[r2SCAN with HSE06 band edges] scheelite-type RbIO4, barium dopant on a rubidium site (Ba(Rb)) (remark: further charges may be stable): N_unpaired (q = +1) = 0.00, N_unpaired (q = 0) = 1
[r²SCAN] Ag2Zn (space group C2/c): Ag-site V_zz = -1.80 ×10²¹ V/m², quadrupole asymmetry parameter for silver = 0.83, Zn-site V_zz = 0.82 ×10²¹ V/m², quadrupole asymmetry parameter for zinc = 0.86, Zn quadrupolar coupling magnitude = 2.43 MHz, highest nuclear quadrupole resonance frequency of zinc = 0.658 MHz
[r2SCAN+rVV10] SrBi (space group P6_3/mmc): absorption cross section per particle volume (C_abs/V) for a small sphere immersed in water, 400 to 700 nm = 24 μm²/μm³, absorption cross section per particle volume (C_abs/V) for a small sphere immersed in water, 700 to 1350 nm = 0.66 μm²/μm³
[r2SCAN+rVV10] Cs3Sn2GeBr9 (space group P-3m1): Sn-site V_zz = -0.091 ×10²¹ V/m², quadrupole asymmetry parameter for tin = 0.00, Ge-site V_zz = -0.042 ×10²¹ V/m², quadrupole asymmetry parameter for germanium = 0.00, Ge quadrupolar coupling magnitude = 0.201 MHz, highest nuclear quadrupole resonance frequency of germanium = 0.034 MHz
[r²SCAN] CuAlSeS (space group Cc), 600 K: intragranular κ_lat along the a axis (grain size 100 nm) = 1.5 W m-1 K-1, lattice thermal conductivity along the b axis within a single 100 nm grain = 1.4 W m-1 K-1, lattice thermal conductivity κ_L of an individual 100 nm crystallite along the c axis = 1.6 W m-1 K-1
[r²SCAN] Ni2PtMn (space group P4/mmm): calculated density = 12.15 g cm⁻³, mean nearest-neighbour distance = 2.608 angstrom, length of lattice vector a = 3.691 angstrom, c-axis lattice parameter = 3.687 angstrom, ⟨d_NN⟩ (Mn site, 12-fold coordination) = 2.609 angstrom
[r2SCAN+U+rVV10 shifted to the HSE06 gap] CsTi2Cl7 (space group P2/c): RI (long-wavelength limit) = 1.87, high-frequency dielectric constant = 3.49, 589 nm refractive index = 1.92, birefringence in the long-wavelength limit = 0.097, optical anisotropy Δn (589 nm) = 0.115, constringence = 21
[r2SCAN+rVV10] Li2In2Te3S (space group C2): distance to the convex hull = 12 meV per atom, cohesive energy per atom = 3.22 eV/atom, calculated density = 4.59 g cm⁻³, E_form (SOC) = -0.825 eV/atom
[r²SCAN] Ge4SSeTe2 (space group R3m), at p = 4.5 GPa: wavenumber of the lowest-lying optical phonon at the Brillouin zone centre (negative if imaginary) = 50.84 cm⁻¹
[r²SCAN] Y3Cu2In (space group P4/mmm): rigidity modulus = 34.3 GPa, modulus of elasticity in tension = 88.4 GPa, Poisson's ratio σ = 0.29, calculated density = 6.20 g cm⁻³, incompressibility K = 69.8 GPa, universal anisotropy index A^U = 0.25
[r2SCAN with HSE06 band edges] Sr3MoO6 (space group P2_1/c), fluorine dopant on an oxygen site (F(O)), 4e Wyckoff site, (x, y, z) = (0.4, 0.24, 0.06) (remark: further charges may be stable): ZPL position for hole capture by a center of charge 0 = 2.93 eV, relaxation energy for hole capture in charge state 0 = 0.92 eV, ⟨ħω⟩ (h⁺ capture, initial q = 0) = 77 meV, lower bound on the HR factor for hole capture at charge 0 = 11.9, classical barrier height E_b for nonradiative h⁺ capture at q = 0 = 1.10 eV, PL peak position for radiative hole capture by the 0 charge state = 2.01 eV
[r²SCAN] YPtF7 (space group P2_1/c): minimum Pt–F interatomic distance = 1.93 angstrom, minimum Y–F interatomic distance = 2.16 angstrom